crystal  symmetry  theory  result
ZrSiSe  P4/nmm  DFT-PBEsol  unit cell volume 107.6 Å³; number of atoms in the cell 6
ordered Mo0.5W0.5C  R-3m  optB88-vdW  unit cell volume (hexagonal axes) 125.8 Å³; number of atoms in the cell 12; volume per atom 10.48 Å³